First-principles data

PET-OMAD-S+D3(BJ) (machine-learned potential) run on ordered Al₀.₂₅Ga₀.₇₅P₀.₅Sb₀.₅ (space group C2, #5) finished: atomic volume = 23.2 Å³ per atom
rev-vdW-DF2 run on ordered ZrS₀.₅Se₁.₂₅Te₀.₂₅ (space group P3m1, #156), +1.5% biaxial strain in the (0001) plane finished: atomic volume = 25.5 Å³ per atom
r²SCAN+SOC run on KCaVBr6 (space group C2/c) finished: spin contribution to the magnetization = 0.08 T
r2SCAN run on Sc₈Fe₂Au (space group C2/m, #12) finished: volume dependence of the magnetic moment, ∂ln m/∂ln V = 1.98, bulk modulus (K) = 65.2 GPa
r2SCAN run on Ca₅CuAu₂ (space group Pbam, #55) finished: optical absorption per unit volume of a small spherical particle in water between 400 and 700 nm = 57 μm²/μm³, optical absorption per unit volume of a small spherical particle in water between 700 and 1350 nm = 5.1 μm²/μm³
HSE06 with r²SCAN's spin-orbit shift run on Mg(OH)₂/GeS van der Waals heterostructure finished: calculated band gap E_g of the bottom layer = 2.38 eV, calculated band gap E_g of the top layer = 4.69 eV
r²SCAN and PBEsol+U run on MnGa2Se4 (space group I-4) (remark: signs depend on the cell's orientation) finished: piezoelectric strain coefficient d14 = 1.2 pC/N, piezoelectric strain coefficient d15 = 0.6 pC/N, piezoelectric strain coefficient d31 = -0.6 pC/N, piezoelectric strain coefficient d36 = 4.1 pC/N
r2SCAN run on ordered Ga₀.₂₅Al₀.₇₅Sb₀.₂₅P₀.₂₅As₀.₅ (space group Amm2, #38) finished: polycrystalline longitudinal sound velocity = 5.718 km/s, S-wave velocity of the polycrystalline material = 3.302 km/s, Debye temperature from elastic wave velocities = 379.8 K
LDA+SOC run on TiCu₂Al₂ (space group I4/mmm, #139) finished: electronic density of states near the Fermi level (within about 0.2 eV) = 0.620 states/eV per atom, maximum local spin moment = 0.018 μB
r2SCAN run on RuGe2 (space group Pnnm) finished: atomic volume = 16.7 Å³ per atom
HSE06 run on YBO₂Se (space group Cmc2₁, #36), Cr at the Y position finished: (2+/0) charge transition level above the VBM = 0.01 eV, (2+/0) charge transition level below the CBM = 3.28 eV, (0/-) charge transition level above the VBM = 1.41 eV, (0/-) charge transition level below the CBM = 1.87 eV
r²SCAN with HSE06 band edges run on cubic BaSnO₃, H at an interstitial site, in the growth that favours it most finished: formation energy at the VBM for charge state +1 = -1.33 eV